DFT results

- BaAg4Zn4 (I4/m): DFT-r2SCAN reflectance (450 nm) 66 %, reflectance (550 nm) 74 %, reflectance (633 nm) 74 %, reflectance (650 nm) 75 %
- Fm-3m PaN(100) on Fd-3m MgAl2O4(100): r2SCAN+rVV10 with HSE06 band edges (remark: this method failed a lab check: a barrier's change between two metals on one substrate) electron barrier 2.50 eV, hole barrier 4.77 eV
- SrPt(PO4)2 (C2/c): DFT-r2SCAN elastic constant (C46) 19.2 GPa
- CaSc2ZrO6 (R3), under an applied pressure of 7.5 GPa: r2SCAN+D3(BJ) lowest optical phonon at the zone centre (negative if imaginary) 190.5 cm⁻¹, mean electronic relative permittivity 4.207, long-wavelength refractive index (mean over directions) 2.051, birefringence (extraordinary less ordinary index) -0.076
- ZnBeO2 (I-42d): r2SCAN+rVV10 density 4.96 g/cm³, energy above competing phases 38 meV/atom, cohesive energy 5.12 eV/atom
- NaCrSi2O6 (C2/c), at 600 K: r2SCAN+U cubic forces at classical thermal displacements percent of harmonic 19, four phonon percent of heat carrying phonons scattering 20, tunnelling percent of conductivity 18
- cubic BaSnO3(100) with a tetragonal V3B2(100) overlayer: r2SCAN+rVV10 with HSE06 band edges (remark: this method failed a lab check: a barrier's change between two metals on one substrate) electron barrier -0.218 eV, hole barrier 2.80 eV
- Y6PdCu5 (Cmmm): DFT-r2SCAN unscreened plasma energy of free electrons 4.59 eV, least unscreened plasma energy over polarisations 4.48 eV, lowest plasmon 11.97 eV, plasmonic quality −ε1/ε2 at 633 nm 0.45, sunlight absorbed by an opaque piece 38 %, daylight through a 10 nm film 51 %
- Tb2MgGe2 (P4/mbm), (100) surface: DFT-PBEsol surface energy 1.35 J/m²
- C8H10O8P2U (P2_1/c): r2SCAN+rVV10 mean phonon frequency (U) 148 cm-1, mean phonon frequency (H) 1640 cm-1, mean phonon frequency (C) 848 cm-1, mean phonon frequency (P) 603 cm-1, mean phonon frequency (O) 462 cm-1
- BaSiN2 (Cmce), p-type conduction: r2SCAN with spin–orbit coupling Seebeck coefficient at 300 K (doping 1e+18 per cm³) 533 μV/K, Seebeck coefficient at 300 K (doping 1e+19 per cm³) 338 μV/K, Seebeck coefficient at 300 K (doping 1e+20 per cm³) 171 μV/K, Seebeck coefficient at 300 K (doping 1e+21 per cm³) 84 μV/K
- K3UO2F5 (I4_1/a): DFT-r2SCAN mean Bader charge (K) 0.90 e, mean Bader charge (U) 3.18 e, mean Bader charge (O) -0.99 e, mean Bader charge (F) -0.78 e